Calculated properties

Formula; Space group; Case; Method; Remark; Result
Cr3MnPd12; P4/mmm; -; DFT (r2SCAN); -; energy of formation -0.21 eV per atom
Zn2SiO5; Imm2; -; DFT (r2SCAN); -; "elastic constant (C44) 18.3 GPa; elastic constant (C55) 37.4 GPa; elastic constant (C66) 31.3 GPa"
MgHgS2; R-3m; -; r2SCAN shifted to the HSE06 gap; -; "calculated onset above band gap 0.49 eV; onset of direct absorption at 10 per μm 3.78 eV; direct absorption at 589 nm 0.00 per μm; efficiency of an ideal solar cell 0.5 μm thick by direct absorption 3.3 %"
Ca5CuO6; C2/m; (111) surface, ending in Ca2O2 over CaCuO2; DFT (r2SCAN); -; tensile surface stress averaged over directions 1.5 N/m
orthorhombic CaVO3; -; -; DFT (r2SCAN); -; "largest atomic moment 0.81 μB; magnetisation 0.22 T; size of the spin polarisation at Fermi level 100 %; lead of parallel spins over the best other order 11 meV per magnetic atom"
Ti2WC2Si; P-6m2; -; DFT (PBEsol); -; "lowest optical phonon at the zone centre (negative if imaginary) 70.68 cm⁻¹; resistivity from phonons at 300 K (in the basal plane) 38.08 μΩ cm; resistivity from phonons at 300 K (along c) 60.37 μΩ cm; electron-phonon coupling constant λ 0.830; electrons' mean free path at 300 K 4.146 nm"
NaNdS2; R-3m; (0001) facet, half a plane of Na termination above S, from the bulk band edges; DFT (r2SCAN); 4f levels left out; surface electron affinity 1.30 eV
MgHgZnS3; Cm; -; DFT (PBEsol); -; lowest optical phonon at the zone centre (negative if imaginary) 43.20 cm⁻¹
Ra2Cu2PaSe5; C2/m; -; r2SCAN+rVV10; -; "field gradient Vzz (Ra) -12.5 ×10²¹ V/m²; field gradient's asymmetry (Ra) 0.26; field gradient Vzz (Cu) 1.90 ×10²¹ V/m²; field gradient's asymmetry (Cu) 0.20; quadrupole coupling size (Cu) 10.1 MHz; highest NQR line (Cu) 5.09 MHz"
SbTe2; P-3m1; -; vdW-DF3-opt2; -; energy of formation -0.04 eV per atom
epsilon-TaN; P-62m; -; HSE06 with spin–orbit coupling; -; "undoped carriers of each sign (300 K) 1.7e+21 per cm³; undoped carriers of each sign (600 K) 1.7e+21 per cm³; undoped carriers of each sign (900 K) 1.8e+21 per cm³"
Bi2AlS4I; C2/m; -; hybrid DFT (HSE06); -; calculated band gap 2.16 eV
TlCeO(PO4); C2/c; -; DFT (r2SCAN); -; "energy above hull 52 meV/atom; cohesive energy 5.58 eV/atom; density 5.88 g/cm³; formation energy with spin-orbit coupling -2.601 eV/atom"
Mg2InGe; P21/m; -; DFT (r2SCAN); -; volume 21.5 Å³ per atom
Ra3SeS2; P-3m1; -; r2SCAN+rVV10; -; "electron density of states mass 1.1 m_e; effective density of conduction states at 300 K 2.8e+19 per cm³; distance to the next conduction band 1.34 eV; hole mass 1.3 m_e; hole density of states mass 4.2 m_e; effective density of valence states at 300 K 2.2e+20 per cm³"
Cu4O4N; P-1; (01-3) facet; r2SCAN+U+rVV10; may be polar; surface energy 0.83 J/m²
NaBS2; R-3c; boron antisite on the sulfur site (BS), Wyckoff site 18e at 0.88, 0, 0.25, growth conditions giving the lowest defect formation energy; r2SCAN with HSE06 band edges; -; formation energy with Fermi level in mid gap 2.77 eV
MgInF3; C2/m; -; r2SCAN+rVV10; -; elastic constant (C46) 3.9 GPa
PtNiCu2Al6; Cm; substitutional manganese impurity at the platinum site (MnPt), 1 out of 4; SCAN+rVV10; doubtful: it includes the strain energy of another functional's geometry; substitution energy 3.05 eV
KYW2O8; C2/c; at a temperature of 300 K; DFT (r2SCAN); -; "median free path (heat carriers) 14 nm; median speed (heat carriers) 2.4 km/s; median lifetime (heat carriers) 6.1 ps"
Hf3Ni3As4; I-43d; -; DFT (r2SCAN); -; volume 15.8 Å³ per atom
Pd5IrAg2; P2/m; -; DFT (PBEsol); -; lowest optical phonon at the zone centre (negative if imaginary) 65.84 cm⁻¹
CsBiZnTe3; Cmcm; -; r2SCAN+rVV10; -; "nearest neighbours (Zn–Te) 2.65 Å; nearest neighbours (Bi–Te) 3.08 Å; nearest neighbours (Cs–Te) 3.83 Å"
Y12Rh6In; Im-3; -; DFT (r2SCAN); -; "electrons per atom (filled shells, Y 4d) 1.9; band centre from the Fermi level (filled shells, Y 4d) -1.64 eV; electrons per atom (filled shells, Rh 4d) 8.4; band centre from the Fermi level (filled shells, Rh 4d) -2.55 eV; electrons per atom (filled shells, In 5s) 1.2; band centre from the Fermi level (filled shells, In 5s) -5.36 eV"